Calculated properties

| Compound | Symmetry | Method | Result |
|---|---|---|---|
| LuTiN2 | #123 | GGA-PBEsol | unit cell volume 44.55 Å³; number of atoms in the cell 4 |
| Cr2Pd8Ge | #71 | r²SCAN | unit cell volume (Z = 2) 336.2 Å³ |
| Ba4Bi2O | I4mm | r2SCAN+rVV10 | unit cell volume (14 atoms) 519.1 Å³ |
| Xe | #229 | HSE06+D3 | unit cell volume (2 atoms) 145.7 Å³ |
| AlSnAsO4 | P42/m | r2SCAN+rVV10 | unit cell volume (28 atoms) 371.8 Å³ |
| BeCu2SnSe3S | #1 | r²SCAN | unit cell volume (Z = 1) 165.7 Å³ |
| AcZrO2N | #33 | r²SCAN | unit cell volume 296.2 Å³; number of atoms in the cell 20 |
| In2Ga3As2Sb3 | Cm | PET-OMat-S (machine-learned potential) | unit cell volume 595.8 Å³; number of formula units Z 2 |